compound	space group	functional	net magnetic moment per formula unit [μB]
Cs2BaIr	Cmcm, No. 63	optB86b-vdW	0.00